First-principles data

formula & space group & theory & result \\
\hline
Pd$_5$Co & Cmmm & PET-OMat-S (machine-learned potential) & unit cell volume (12 atoms) 176.5 Å³ \\
MnBiLiCl$_6$ & P$\bar{3}$1c & r2SCAN+U+rVV10 & unit cell volume (Z = 2) 432.2 Å³ \\